When monoclinic MgVF5 in C2/c is calculated with DFT-LDA (remark: other calculations of this phase find no net moment), the total spin moment is 2.00 μB/formula unit.